Simulation summary

| Formula | Symmetry | Method | Mean intraband plasma frequency [eV] |
|---|---|---|---|
| TiB | Pnma | r²SCAN, from the Fermi surface | 4.45 |
| SrInBi | No. 62 | r²SCAN+rVV10, from the Fermi surface | 1.39 |
| tau-manganese aluminum | - | r²SCAN, from the Fermi surface | 4.15 |
| Li6Mg3Tl | No. 11 | r²SCAN, from the Fermi surface | 5.19 |
| tantalum heminitride (Ta2N) | No. 162 | r²SCAN+rVV10, from the Fermi surface | 4.01 |